HSE12+SOC gives MgPt$_{4}$AgSb in P4/mmm a cell volume V of 119.3 Å³, a number of formula units Z of 1 and a volume per atom of 17.04 Å³.

DFT (r2SCAN) gives Cu$_{9}$Al$_{3}$Sn in P$\bar{4}$3m a cell volume V of 675.5 Å³ and a number of formula units Z of 4.

vdW-DF3-opt1 gives CaZnSi in P4/nmm a cell volume V of 119.0 Å³, a number of formula units Z of 2 and a volume per atom of 19.84 Å³.

PET-OMat-S (machine-learned potential) predicts that Nb2TaTiSi2 in Immm has a cell volume V (12 atoms) of 196.0 Å³.

r2SCAN+U predicts that UNpO$_{4}$ in R$\bar{3}$m has a cell volume V (hexagonal axes) of 244.1 Å³ and a number of formula units Z of 3.

DFT (PBEsol) predicts that Ga$_{2}$Se$_{2}$Te in I4$_{1}$md has a cell volume V (Z = 4) of 566.3 Å³.

DFT (r2SCAN) predicts that Zr$_{2}$PtPdSi$_{2}$ in Pmn2$_{1}$ has a cell volume V of 196.6 Å³ and a number of atoms in the cell of 12.

DFT (PBEsol) gives La$_{2}$Cu$_{3}$ZnSn$_{4}$ in P$\bar{4}$m2 a cell volume V (Z = 1) of 212.1 Å³.

r2SCAN+rVV10 gives GaNbTe$_{3}$ in P$\bar{3}$ a cell volume V (60 atoms) of 1751 Å³ and a volume per atom of 29.19 Å³.

PBE+U gives LuEuWC$_{2}$ in Pnma a cell volume V of 355.8 Å³, a number of atoms in the cell of 20 and a volume per atom of 17.79 Å³.

DFT (r2SCAN) predicts that SrVO$_{2}$H in P4/mmm has a cell volume V of 56.77 Å³, a number of formula units Z of 1 and a volume per atom of 11.35 Å³.

PET-OMat-S (machine-learned potential) gives KBiS2 in R-3m a cell volume V (hexagonal axes) of 334.1 Å³, a number of formula units Z of 3 and a volume per atom of 27.84 Å³.